First-principles data

Crystal	Space group	Method	Spin-orbit-induced spin splitting in the valence band [meV]	Valence-band spin-splitting coefficient α [eV Å]	Conduction-electron spin splitting [meV]	Conduction-band spin-splitting coefficient α [eV Å]
AuAlS2	Pccm	r²SCAN + spin-orbit coupling	0.00	0.00	0.00	0.00
C10H8O5	No. 2	r²SCAN + spin-orbit coupling	0.00	0.00	0.00	0.00
Na4MgF6	No. 167	r²SCAN + spin-orbit coupling	0.00	0.00	0.00	0.00
LiAuI2	No. 166	r²SCAN + spin-orbit coupling	0.00	0.00	0.00	0.00
Rb3Y3HfSe8	No. 166	r²SCAN + spin-orbit coupling	0.00	0.00	0.00	0.00
In2HfF6	No. 164	r²SCAN + spin-orbit coupling	0.00	0.00	0.00	0.00
InGeSe	R-3m	r²SCAN + spin-orbit coupling	0.00	0.00	0.00	0.00
YAg5Se4	No. 71	r²SCAN + spin-orbit coupling	0.00	0.00	0.00	0.00